Calculated properties

Within r2SCAN+rVV10, Na2CeYSe4 (P2/m) is found to have a total magnetic moment per atom of 0.12 μB per atom. Within HSE06, ordered Mg0.4Cd0.2Zn0.4Te (C2, no. 5) is found to have a total magnetic moment per atom of 0.00 μB per atom. CoGe13Si17P (Pm, no. 6) was studied in r2SCAN, where its total magnetic moment per atom equals 0.00 μB per atom. Within r2SCAN+rVV10, Ac4SbSi2O8Cl (P21/m, no. 11) is found to have a total magnetic moment per atom of 0.00 μB per atom. Within PBEsol, Hf2Ru3N5 (I4/mmm, no. 139) (on the lattice of Hf2Ti3N5) is found to have a total magnetic moment per atom of 0.10 μB per atom. Within PBEsol, Co2PdSi2 (P3m1, no. 156) (on the lattice of Co2NiSi2) is found to have a total magnetic moment per atom of 0.24 μB per atom. RbCeBeSe3 (P21/m, no. 11) was studied in r2SCAN+rVV10, where its total magnetic moment per atom equals 0.17 μB per atom. RuAsTe (P21/c, no. 14) was studied in r2SCAN+rVV10, where its total magnetic moment per atom equals 0.00 μB per atom. Within r2SCAN, Pt5AlSb (P4/mmm, no. 123) is found to have a total magnetic moment per atom of 0.00 μB per atom. Within r2SCAN, YZr4O9 (P1, no. 1) is found to have a total magnetic moment per atom of 0.07 μB per atom. CuMg30TiO32 (P4/mmm, no. 123) was studied in r2SCAN+U, where its total magnetic moment per atom equals 0.02 μB per atom. CoNi2AuAl4 (R-3m, no. 166) was studied in r2SCAN, where its total magnetic moment per atom equals 0.00 μB per atom. K2FeBr4 (P-1, no. 2) was studied in r2SCAN+U+rVV10, where its total magnetic moment per atom equals 0.00 μB per atom. 1T-VSe2 (P-3m1) (+2% uniaxial strain along [0001]) was studied in r2SCAN+rVV10, where its total magnetic moment per atom equals 0.36 μB per atom. Li16Mn7SiTe8O48 (R3, no. 146) was studied in r2SCAN+U, where its total magnetic moment per atom equals 0.26 μB per atom. Ca3MnGa3Ge2 (P-62m, no. 189) was studied in r2SCAN, where its total magnetic moment per atom equals 0.00 μB per atom. Within vdW-DF, BaRuF6 (R-3m) is found to have a total magnetic moment per atom of 0.25 μB per atom. HfMn3Rh4 (Im-3m, no. 229) was studied in r2SCAN, where its total magnetic moment per atom equals 1.70 μB per atom. K2LiFeCl6 (Fm-3m, no. 225) was studied in r2SCAN+U, where its total magnetic moment per atom equals 0.00 μB per atom. U3B2C4 (Immm) was studied in r2SCAN, where its total magnetic moment per atom equals 0.37 μB per atom. Within r2SCAN+U, Na2MoF6 (P42/mnm, no. 136) is found to have a total magnetic moment per atom of 0.22 μB per atom. Within HSE06, Mn2Fe3GaS8 (R-3m, no. 166) is found to have a total magnetic moment per atom of 0.93 μB per atom. Within BEEF-vdW, Fe5Pt4Ni (P4/mmm, no. 123) (+1.5% uniaxial strain along [001], other dimensions held) is found to have a total magnetic moment per atom of 1.62 μB per atom. Within r2SCAN, Fe2IrPt (Cmmm, no. 65) is found to have a total magnetic moment per atom of 0.00 μB per atom. LuFeNO (P4/mmm, no. 123) (spins up-down-up-down) was studied in LDA, where its total magnetic moment per atom equals 0.00 μB per atom. PaHSeBr (R3m) was studied in r2SCAN+rVV10, where its total magnetic moment per atom equals 0.25 μB per atom. Within PBEsol, Ba2Ti6O (P-3m1, no. 164) is found to have a total magnetic moment per atom of 0.00 μB per atom. Ba3Ta4MoO15 (P4/mbm, no. 127) was studied in r2SCAN+U, where its total magnetic moment per atom equals 0.00 μB per atom. Within r2SCAN, Ag3ScO3 (P-1, no. 2) (remark: the magnetic order is undecided) is found to have a total magnetic moment per atom of 0.01 μB per atom. YSc2Al (P4/mmm) was studied in r2SCAN, where its total magnetic moment per atom equals 0.37 μB per atom. Ta4Mo3Fe (Pmmm, no. 47) was studied in r2SCAN, where its total magnetic moment per atom equals 0.00 μB per atom. CuFeGaO4 (Imma, no. 74) was studied in r2SCAN+U, where its total magnetic moment per atom equals 0.00 μB per atom.